When TiNbAu (P-3m1) is calculated with OFR2, the unit cell volume (Z = 2) is 99.82 Å³ and the volume per atom is 16.64 Å³.
We ran r2SCAN on La2RhGa2 (C2/m) and found that its unit cell volume is 495.2 Å³ and its number of atoms in the cell is 20.
When Rb (Fm-3m) is calculated with r2SCAN, the unit cell volume is 381.3 Å³, the number of atoms in the cell is 4 and the volume per atom is 95.33 Å³.
When V3GaN (Cmcm) is calculated with r2SCAN, the unit cell volume is 235.0 Å³ and the number of formula units Z is 4.